First-principles data

formula & space group & case & theory & result \\
\hline
thorium tungsten boride ThWB$_{4}$ & Cmmm & (131) surface plane & r2SCAN & work function Φ 3.73 eV \\
LaNi$_{2}$GeAs & P4/nmm & - & r2SCAN & plasma frequency ω$_{p}$ 4.4 eV; root-mean-square Fermi velocity 0.51 ×10⁶ m/s; ħω_ln 12 meV; λ-weighted rms phonon frequency √⟨ω²⟩ 16 meV; λ⟨ω²⟩ 110 meV²; median phonon energy weighted by α²F(ω)/ω 12 meV \\